DFT results

formula	space group	functional	remark	result
Ca2AsVO6	I4/m, no. 87	PBE	doubtful: the run may have ended in a false, metastable or unconverged electronic or spin state	unit cell volume 222.3 Å³; number of atoms in the cell 20
Mg3Sc4Al	P4/mmm, no. 123	r2SCAN	-	conventional cell volume (8 atoms) 177.4 Å³; volume per atom 22.17 Å³
corundum-type Ti2O3	-	PET-OMat-S (machine-learned potential)	-	unit cell volume (hexagonal axes) 317.6 Å³; number of atoms in the cell 30
Rb3MoO4(OH)	Cc, no. 9	r2SCAN	-	cell volume V 751.6 Å³; number of atoms in the cell 40; volume per atom 18.79 Å³
Cd2SSe	P3m1, no. 156	r2SCAN	-	unit cell volume 434.4 Å³; number of formula units Z 4
MgY2O4	Fd-3m	MACE-MPA-0 (machine-learned potential)	-	unit cell volume 824.1 Å³; number of atoms in the cell 56
KCu(HSeO3)2Br	P2/c, no. 13	r2SCAN	-	volume of the conventional unit cell (26 atoms) 391.8 Å³
Ba3ScInN4	P21/m, no. 11	r2SCAN	-	conventional cell volume 397.1 Å³; number of formula units Z 2
Li2NiHfO4	P4122, no. 91	r2SCAN+U	-	conventional cell volume 309.1 Å³; number of formula units Z 4; volume per atom 9.660 Å³
Hf2Au	I4/mmm, no. 139	PET-MAD-S 1.6 (machine-learned potential)	-	cell volume V 121.5 Å³; number of atoms in the cell 6
MgAlPO	I-4m2, no. 119	r2SCAN+rVV10	-	cell volume V 492.5 Å³; number of atoms in the cell 32
BeSiBiSb	Cc, no. 9	HSE06	-	unit cell volume 409.0 Å³; number of formula units Z 4
NiZnGe	Imma, no. 74	r2SCAN	-	volume of the unit cell 177.5 Å³; number of formula units Z 4
Y2TeS2	Immm	r2SCAN+rVV10	-	unit cell volume (Z = 2) 298.7 Å³
K8Tl3MgTaO3F12	I4mm, no. 107	r2SCAN	-	unit-cell volume 1001 Å³; number of atoms in the cell 56
Ca3Hf7C7O3	P4/mmm, no. 123	r2SCAN	-	volume of the conventional unit cell 257.0 Å³; number of formula units Z 1
TiNb3	P4/mmm	r2SCAN	-	unit cell volume (4 atoms) 71.48 Å³; volume per atom 17.87 Å³
Tl3AsSe3	R3m, no. 160	TPSS	-	unit cell volume (hexagonal axes) 620.3 Å³; number of formula units Z 3; volume per atom 29.54 Å³
Ba2Zn4In3Al	P-4m2, no. 115	r2SCAN	-	volume of the unit cell 247.5 Å³; number of formula units Z 1
Al2Ga2SnAs2Se	C2, no. 5	PET-MAD-S 1.6 (machine-learned potential)	-	volume of the conventional unit cell (16 atoms) 397.0 Å³
KAcTe2	P63/mmc, no. 194	r2SCAN+D4+SOC	-	cell volume (8 atoms) 331.5 Å³
NbTi2Se6	R-3, no. 148	r2SCAN+D3(BJ)	-	unit cell volume (hexagonal axes, 27 atoms) 588.9 Å³
ordered Mg0.25Zn0.25Cd0.5F2	Immm, no. 71	PBEsol	-	cell volume V 318.6 Å³; number of atoms in the cell 24
TiWC	P3m1, no. 156	PBEsol	-	cell volume 36.89 Å³; number of atoms in the cell 3